DFT results

formula, space group, method, mean electron mass [m_e]
monoclinic C₈H₄BrN₂OTl, No. 14, r2SCAN+rVV10, 4.90